Calculated properties

cubic BaCl2 in Fm-3m, #225
functional: DFT (r2SCAN)
cell volume: 394.9 Å³
number of atoms in the cell: 12

PbZnSe2 in R-3m, #166
functional: SevenNet-l3i5 (machine-learned potential)
unit-cell volume (hexagonal axes): 290.7 Å³
number of formula units Z: 3

GaAl2P3 in C2221, #20
functional: PET-OMAD-S (machine-learned potential)
cell volume (24 atoms): 488.5 Å³

Ti2MnCo in P4/mmm, #123
functional: RPBE
cell volume V (4 atoms): 53.56 Å³
volume per atom: 13.39 Å³

ZnN2H4Te in P21, #4
functional: PET-OMAD-S (machine-learned potential)
volume of the conventional unit cell: 204.2 Å³
number of formula units Z: 2

Sr2MgSb2 in Cmc21
functional: PET-OMat-S (machine-learned potential)
unit-cell volume: 694.2 Å³
number of formula units Z: 4
volume per atom: 34.71 Å³

BaAg2SiSe4 in I222, #23
functional: r2SCAN+rVV10
conventional cell volume: 412.3 Å³
number of atoms in the cell: 16
volume per atom: 25.77 Å³

CuAu in Imma
functional: DFT (PBE)
volume of the unit cell: 600.8 Å³
number of formula units Z: 20

La2SiP2O2 in Ibam, #72
functional: DFT (r2SCAN)
volume of the unit cell (Z = 4): 544.6 Å³
volume per atom: 19.45 Å³

Ca2CuZn6 in P-3m1, #164
functional: SevenNet-l3i5 (machine-learned potential)
cell volume V (Z = 1): 167.4 Å³

InAlBP3 in Cm, #8
functional: DFT (r2SCAN)
volume of the conventional unit cell: 224.0 Å³
number of atoms in the cell: 12

YPdAu4 in F-43m
functional: r2SCAN-L
conventional cell volume: 468.2 Å³
number of atoms in the cell: 24
volume per atom: 19.51 Å³

Li3Cu2Cl5 in C2/m, #12
functional: MACE-MPA-0 (machine-learned potential)
volume of the unit cell: 419.9 Å³
number of formula units Z: 2

Cu2CdGeSeTe3 in Cm, #8
functional: hybrid DFT (HSE06)
cell volume V: 438.3 Å³
number of formula units Z: 2
volume per atom: 27.39 Å³

Ta4AlSi in I422
functional: vdW-DF2
unit cell volume: 209.8 Å³
number of formula units Z: 2

W2GeSi3 in P2/m
functional: DFT (r2SCAN)
unit cell volume: 166.0 Å³
number of atoms in the cell: 12
volume per atom: 13.84 Å³